Calculated properties

monoclinic ZnMo<sub>2</sub>O<sub>7</sub> (P2<sub>1</sub>, #4) | DFT (r2SCAN) | modulus of rigidity (G) 15 GPa | E 33 GPa
triclinic LiPTeO<sub>5</sub> (P-1, #2) | hybrid DFT (HSE06) | calculated smallest valence-to-conduction band separation at the same k-point 5.22 eV | calculated energy gap including spin-orbit interaction 5.10 eV | calculated smallest direct gap including spin–orbit coupling (SOC) 5.16 eV